Hf4Ni4Ga2SbAs (I-42m) / Meep, on r²SCAN with the gap of HSE06 / 365 nm extinction ratio as a wire-grid polarizer 58.3 dB / transmission of the wire grid at 365 nm 57 %
ScTaRu₂ (#225), gap: HSE06, wavelength: 365, period: 100, width: 30, height: 200 / Meep, on r²SCAN / 365 nm extinction ratio as a wire-grid polarizer 62.1 dB / transmission of the wire grid at 365 nm 52 %
Nd₂Cu₂Hg (#127) / Meep, on r²SCAN / 365 nm extinction ratio as a wire-grid polarizer 28.6 dB / transmission of the wire grid at 365 nm 66 %
Nb₁₇V₆Tc₈O₁₆ (#139) / Meep, on r²SCAN / 365 nm extinction ratio as a wire-grid polarizer 36.0 dB / transmission of the wire grid at 365 nm 66 %
ScTiO (P4/nmm) / Meep, on r²SCAN / 365 nm extinction ratio as a wire-grid polarizer 21.1 dB / transmission of the wire grid at 365 nm 66 %
La₄Co₂Sn₅ (#12), gap: HSE06, wavelength: 365, period: 100, width: 30, height: 150 / Meep, on r²SCAN / 365 nm extinction ratio as a wire-grid polarizer 28.8 dB / transmission of the wire grid at 365 nm 66 %
Ta₄Ge₃As₅ (#111), gap: HSE06, wavelength: 365, period: 100, width: 30, height: 150 / Meep, on PBEsol / 365 nm extinction ratio as a wire-grid polarizer 49.8 dB / transmission of the wire grid at 365 nm 59 %
Y₆Ir₂O (#14) / Meep, on r²SCAN / 365 nm extinction ratio as a wire-grid polarizer 22.5 dB / transmission of the wire grid at 365 nm 65 %